Simulation summary

orthorhombic Li3NbO4 in Pmn2_1, free holes by r2SCAN with spin–orbit coupling (remark: The holes are so heavy that they may hop rather than move in bands, which the calculation assumes) -> absolute Seebeck coefficient S(T = 600 K) at doping level N = 1e+18 cm⁻³ 888 μV/K, absolute Seebeck coefficient S(T = 600 K) at doping level N = 1e+19 cm⁻³ 690 μV/K, absolute Seebeck coefficient S(T = 600 K) at doping level N = 1e+20 cm⁻³ 492 μV/K, absolute Seebeck coefficient S(T = 600 K) at doping level N = 1e+21 cm⁻³ 297 μV/K
triclinic NaPTeO5 in P-1, free holes by HSE06 with spin–orbit coupling -> absolute Seebeck coefficient S(T = 900 K) at doping level N = 1e+18 cm⁻³ 743 μV/K, absolute Seebeck coefficient S(T = 900 K) at doping level N = 1e+19 cm⁻³ 545 μV/K, absolute Seebeck coefficient S(T = 900 K) at doping level N = 1e+20 cm⁻³ 347 μV/K, absolute Seebeck coefficient S(T = 900 K) at doping level N = 1e+21 cm⁻³ 154 μV/K
tetragonal Zr5FeZn4 in P4/mmm by PBEsol+DMFT -> long-time d-shell moment in the paramagnet (maximum over sites) 0.610 μ_B, highest instantaneous on-site magnetic moment of the d electrons 1.798 μ_B, quasiparticle mass renormalisation 1.356
LaZnSi in Pmmm by r²SCAN -> avg. Im ε_inter for λ from 800 to 2500 nm 19